DFT results

B33 HfPt (space group Cmcm) / r2SCAN / average self-force constant of Hf 156 N/m / average self-force constant of Pt 150 N/m
BaIrSiO6 (space group P312) / PBEsol / magnetization M 0.14 μ_B/atom